First-principles data

tetragonal TiSnO₄ (No. 109) was studied in a fit to the RPA's screening (on r²SCAN's bands), where its screening wave vector equals 1.43 Å⁻¹.
Within a fit to the RPA's screening (on r²SCAN's bands), tetragonal TlGaTe₂ (No. 140) is found to have a screening wave vector of 1.17 Å⁻¹.
orthorhombic Ba₂Sr₃(BO₃)₃Cl (No. 62) was studied in a fit to the RPA's screening (on r²SCAN's bands), where its screening wave vector equals 1.37 Å⁻¹.